Q: What does r2SCAN meta-GGA give for AuSb<sub>2</sub>Zr<sub>6</sub> (P-62m, no. 189)?
A: The electric field gradient V<sub>zz</sub> at Sb is 3.92 ×10²¹ V/m², the electric field gradient asymmetry η at the antimony nucleus is 0.00, the absolute value of the nuclear quadrupole coupling constant of antimony is 51.4 MHz and the highest Sb NQR frequency is 15.4 MHz.

Task: estimate the r²SCAN+rVV10 result for SSe<sub>2</sub>Zr (P2<sub>1</sub>/m, no. 11).
Answer: electric field gradient V<sub>zz</sub> at Zr 0.86 ×10²¹ V/m², electric field gradient asymmetry η at the zirconium nucleus 0.03, absolute value of the nuclear quadrupole coupling constant of zirconium 3.65 MHz, highest Zr NQR frequency 1.10 MHz, electric field gradient V<sub>zz</sub> at S 20.7 ×10²¹ V/m² and electric field gradient asymmetry η at the sulfur nucleus 0.10

Q: What does r2SCAN meta-GGA give for G-phase Ni<sub>16</sub>Si<sub>7</sub>V<sub>6</sub>?
A: The electric field gradient V<sub>zz</sub> at V is 4.06 ×10²¹ V/m², the electric field gradient asymmetry η at the vanadium nucleus is 0.27, the absolute value of the nuclear quadrupole coupling constant of vanadium is 5.10 MHz and the highest V NQR frequency is 1.08 MHz.

Q: What does r2SCAN meta-GGA give for NiPt<sub>3</sub>V (C2/c, no. 15)?
A: The electric field gradient V<sub>zz</sub> at V is 1.52 ×10²¹ V/m², the electric field gradient asymmetry η at the vanadium nucleus is 0.76, the absolute value of the nuclear quadrupole coupling constant of vanadium is 1.91 MHz, the highest V NQR frequency is 0.383 MHz and the electric field gradient V<sub>zz</sub> at Ni is -1.18 ×10²¹ V/m².

Task: estimate the r²SCAN+rVV10 result for C<sub>17</sub>H<sub>13</sub>IN<sub>2</sub>O<sub>2</sub>Pd (P-1, no. 2).
Answer: electric field gradient V<sub>zz</sub> at I 49.8 ×10²¹ V/m², electric field gradient asymmetry η at the iodine nucleus 0.12, absolute value of the nuclear quadrupole coupling constant of iodine 829 MHz and highest I NQR frequency 248 MHz

Q: What does r2SCAN meta-GGA give for Ir<sub>2</sub>RuSc<sub>4</sub>Sn (R-3m, no. 166)?
A: The electric field gradient V<sub>zz</sub> at Ru is 2.71 ×10²¹ V/m², the electric field gradient asymmetry η at the ruthenium nucleus is 0.00, the absolute value of the nuclear quadrupole coupling constant of ruthenium is 30.2 MHz, the highest Ru NQR frequency is 9.06 MHz, the electric field gradient V<sub>zz</sub> at Sn is -0.07 ×10²¹ V/m² and the electric field gradient asymmetry η at the tin nucleus is 0.00.

Q: What does r2SCAN meta-GGA give for Ga<sub>2</sub>Ni<sub>9</sub>S<sub>2</sub> (I-4m2, no. 119)?
A: The electric field gradient V<sub>zz</sub> at Ga is -0.51 ×10²¹ V/m², the electric field gradient asymmetry η at the gallium nucleus is 0.25, the absolute value of the nuclear quadrupole coupling constant of gallium is 2.10 MHz, the highest Ga NQR frequency is 1.06 MHz, the electric field gradient V<sub>zz</sub> at S is -2.02 ×10²¹ V/m² and the electric field gradient asymmetry η at the sulfur nucleus is 0.86.

Q: What does r²SCAN+rVV10 give for AgKScTe<sub>3</sub> (P2<sub>1</sub>/m, no. 11)?
A: The electric field gradient V<sub>zz</sub> at Sc is -1.67 ×10²¹ V/m², the electric field gradient asymmetry η at the scandium nucleus is 0.73, the absolute value of the nuclear quadrupole coupling constant of scandium is 8.87 MHz and the highest Sc NQR frequency is 1.80 MHz.

Task: estimate the r2SCAN meta-GGA result for In<sub>3</sub>LaMgNi (Pmma, no. 51).
Answer: electric field gradient V<sub>zz</sub> at La 5.11 ×10²¹ V/m², electric field gradient asymmetry η at the lanthanum nucleus 0.73, absolute value of the nuclear quadrupole coupling constant of lanthanum 25.4 MHz, highest La NQR frequency 5.14 MHz, electric field gradient V<sub>zz</sub> at Mg -2.09 ×10²¹ V/m² and electric field gradient asymmetry η at the magnesium nucleus 0.00

Q: What does r2SCAN meta-GGA give for Hf2ZrPd (P4/mmm)?
A: The electric field gradient V<sub>zz</sub> at Hf is 5.76 ×10²¹ V/m², the electric field gradient asymmetry η at the hafnium nucleus is 0.00, the absolute value of the nuclear quadrupole coupling constant of hafnium is 469 MHz, the highest Hf NQR frequency is 101 MHz, the electric field gradient V<sub>zz</sub> at Zr is 4.52 ×10²¹ V/m² and the electric field gradient asymmetry η at the zirconium nucleus is 0.00.

Task: estimate the r2SCAN meta-GGA result for Nb2Fe3Al (P63/mmc).
Answer: electric field gradient V<sub>zz</sub> at Nb -0.24 ×10²¹ V/m², electric field gradient asymmetry η at the niobium nucleus 0.00, absolute value of the nuclear quadrupole coupling constant of niobium 1.84 MHz, highest Nb NQR frequency 0.307 MHz, electric field gradient V<sub>zz</sub> at Fe -4.08 ×10²¹ V/m² and electric field gradient asymmetry η at the iron nucleus 0.03

Q: What does r2SCAN meta-GGA give for Ca<sub>2</sub>Pd<sub>4</sub>ScSn<sub>3</sub> (P-4m2, no. 115)?
A: The electric field gradient V<sub>zz</sub> at Ca is 0.85 ×10²¹ V/m², the electric field gradient asymmetry η at the calcium nucleus is 0.87, the absolute value of the nuclear quadrupole coupling constant of calcium is 0.836 MHz, the highest Ca NQR frequency is 0.165 MHz, the electric field gradient V<sub>zz</sub> at Sc is 2.92 ×10²¹ V/m² and the electric field gradient asymmetry η at the scandium nucleus is 0.00.

Q: What does r2SCAN meta-GGA give for CrMo<sub>2</sub>V<sub>5</sub> (Pbam, no. 55)?
A: The electric field gradient V<sub>zz</sub> at Mo is -5.81 ×10²¹ V/m², the electric field gradient asymmetry η at the molybdenum nucleus is 0.85, the absolute value of the nuclear quadrupole coupling constant of molybdenum is 3.09 MHz, the highest Mo NQR frequency is 0.839 MHz, the electric field gradient V<sub>zz</sub> at Cr is 1.28 ×10²¹ V/m² and the electric field gradient asymmetry η at the chromium nucleus is 0.44.

Task: estimate the r²SCAN+rVV10 result for NH<sub>4</sub>VO<sub>2</sub>(SO<sub>4</sub>)·3H<sub>2</sub>O (P2<sub>1</sub>, no. 4).
Answer: electric field gradient V<sub>zz</sub> at N 0.47 ×10²¹ V/m², electric field gradient asymmetry η at the nitrogen nucleus 0.28, absolute value of the nuclear quadrupole coupling constant of nitrogen 0.234 MHz, highest N NQR frequency 0.192 MHz, electric field gradient V<sub>zz</sub> at V -7.38 ×10²¹ V/m² and electric field gradient asymmetry η at the vanadium nucleus 0.86

Q: What does r²SCAN+U give for FeLiO<sub>7</sub>P<sub>2</sub> (C2, no. 5)?
A: The electric field gradient V<sub>zz</sub> at Li is 0.191 ×10²¹ V/m², the electric field gradient asymmetry η at the lithium nucleus is 0.67, the absolute value of the nuclear quadrupole coupling constant of lithium is 0.185 MHz, the highest Li NQR frequency is 0.099 MHz, the electric field gradient V<sub>zz</sub> at Fe is 2.60 ×10²¹ V/m² and the electric field gradient asymmetry η at the iron nucleus is 0.23.

Task: estimate the r2SCAN meta-GGA result for ZrNbW (Imma).
Answer: electric field gradient V<sub>zz</sub> at Zr 1.21 ×10²¹ V/m², electric field gradient asymmetry η at the zirconium nucleus 0.60, absolute value of the nuclear quadrupole coupling constant of zirconium 5.13 MHz, highest Zr NQR frequency 1.45 MHz, electric field gradient V<sub>zz</sub> at Nb 3.85 ×10²¹ V/m² and electric field gradient asymmetry η at the niobium nucleus 0.63